| compound | space group | theory | unit cell volume (Z = 4) [Å³] |
|---|---|---|---|
| cubic Pb2ScBiO6 | Fm-3m, No. 225 | MACE-MPA-0 (machine-learned potential) | 586.4 |